1. Sr2HfVC2N2 (No. 194), double counting: fixed, bands: r2scan, kelvin: 600: r2SCAN+DMFT at 600 K with a fixed double counting, paramagnetic PM-state E_gap (DMFT) 0.0 eV, DMFT mass enhancement 1.13, DMFT Sommerfeld coefficient C_el/T per formula unit 3.4 mJ/(mol K²), largest PM-state long-lived site magnetic moment along one axis calculated with DMFT 0.13 μB, largest instantaneous local magnetic moment along one axis from DMFT 1.64 μB
2. NaCu2TiTe3 (No. 160), double counting: fixed, bands: r2scan, kelvin: 600: r2SCAN+DMFT at 600 K with a fixed double counting, paramagnetic PM-state E_gap (DMFT) 0.0 eV, largest PM-state long-lived site magnetic moment along one axis calculated with DMFT 1.20 μB, largest instantaneous local magnetic moment along one axis from DMFT 1.78 μB